First-principles data

Crystal & Symmetry & Case & Method & Remark & Result & expt. \\
\hline
GdMoN3 & C2/c & at 300 K & r²SCAN & - & frequency below which heat is carried (50%) 48 cm-1; frequency below which heat is carried (90%) 155 cm-1 & - \\
neon (Ne) & Fm-3m & at 4.5 GPa & HSE06+BSE & - & binding energy of the lowest direct exciton 3.436 eV; energy of the lowest bright exciton 12.11 eV; refractive index at 589 nm with excitons 1.206 & Ne (solid, Fm-3m) at ambient pressure: exciton binding energy = 4.1 eV (Frenkel exciton, gap minus lowest exciton energy) \\
Ca5Ni15B4 & P6_3/mmc & - & r²SCAN & - & colour CIELAB (L*) 80; colour CIELAB (a*) 0.00; colour CIELAB (b*) 5; colour CIELAB (C*) 5 & - \\
Zr2Ta3Ir & P6_3/mmc & (0001) surface plane, top layer a half-occupied layer of Ir, then Zr & r²SCAN & - & outer atoms move out from slab middle (Ir) -0.27 Å & - \\
LaW2B6 & Immm & - & r²SCAN & - & states at the Fermi level per eV per atom of its element (La 5d) 0.15; states at the Fermi level per eV per atom of its element (La 4f) 0.17; states at the Fermi level per eV per atom of its element (W 5d) 0.61; states at the Fermi level per eV per atom of its element (B 2p) 0.12 & - \\
CrTeSe4 & C2/m & at T = 300 K & r²SCAN+rVV10 & - & lattice thermal conductivity within one 100 nm grain (a) 2.0 W/(m K); lattice thermal conductivity within one 100 nm grain (b) 8.6 W/(m K); lattice thermal conductivity within one 100 nm grain (c) 6.5 W/(m K) & - \\
ordered Cd0.75Zn0.25Se & Cm & - & PBEsol+U & - & volume 27 Å³/atom & - \\
LiSr3Be3(BO3)3F4 & R3m & - & HSE & - & electronic permittivity 2.44; refractive index 1.56; birefringence 0.056; reflectance below the gap 0.048; electronic polarisability 20.3 Å³ per formula unit & - \\
Hf3Ir & I-42m & (100) surface plane & r²SCAN & - & surface energy 2.0 J/m2 & - \\
CoB(001) on rhombohedral Al2O3(01-12) & - & - & r²SCAN+rVV10 with HSE06 band edges & this method failed a lab check: a barrier's change between two metals on one substrate & electron barrier 3.90 eV; hole barrier 4.30 eV & - \\
YbZnPb & P6_3mc & - & r²SCAN & - & colour CIELAB (L*) 83; colour CIELAB (a*) -7; colour CIELAB (b*) -2; colour CIELAB (C*) 7 & - \\
Y3RuGa3 & C2/m & - & r²SCAN & - & reflectance (450 nm) 44 %; reflectance (550 nm) 50 %; reflectance (633 nm) 51 %; reflectance (650 nm) 51 % & - \\